Simulation summary

Fe3LaGe2 (P63/mmc) by r2SCAN => incompressibility 103 GPa
CsHSeO4 (P21/c) by r2SCAN => theoretical electronic band gap 4.70 eV
YbFeO4 (I41/amd) by HSE06 => theoretical electronic band gap 1.47 eV
Mg6YCa2 (P6/mmm) by r2SCAN => incompressibility 32 GPa
C26H18Br4CuN4O2 (P-1) by r2SCAN+rVV10 => mh* (5° from a) 1.4 m_0, hole effective mass along a direction 16° from [01−1] 11 m_0
Sn3InSe4 (P4/mmm), 119Sn Mössbauer parameters by r2SCAN+rVV10 => ⟨δ⟩ relative to CaSnO3 or SnO2 3.66 mm/s
RbCrUO9N (P21/c) by r2SCAN => modulus of rigidity (G) 8.5 GPa, modulus of elasticity 22.5 GPa, lateral contraction ratio ν 0.32, mass density 3.98 g/cc, bulk modulus −V(∂P/∂V) 19.9 GPa, universal anisotropic index 2.1
SrLi2GeS4 (I-42m) by r2SCAN => averaged Li self-IFC 42 N/m, averaged Sr self-IFC 63 N/m, averaged Ge self-IFC 280 N/m, averaged S self-IFC 125 N/m
Ca2MgNi2 (C2/c) by r2SCAN => average Bader volume per Ca atom 15.3 Å3, average Bader volume per Mg atom 12.1 Å3, average Bader volume per Ni atom 31.3 Å3
MnCa2O3 (I4/mmm) by r2SCAN+U => critical temperature for antiferromagnetic order 31 K, mean-field estimate of the ordering temperature 74 K, Weiss constant θ -114 K, magnon bandwidth 9.3 meV, fastest spin-wave speed 4.7 km/s
K3CaMg2H9 (P-3m1) by r2SCAN => average Bader volume per K atom 20.2 Å3, average Bader volume per Ca atom 13.9 Å3, average Bader volume per Mg atom 6.1 Å3, average Bader volume per H atom 14.0 Å3
C10H10BaO8S2 (C2/c) by r2SCAN+rVV10 and r2SCAN => electron polaron coupling constant α 11.4, mean longitudinal optical phonon energy 31 meV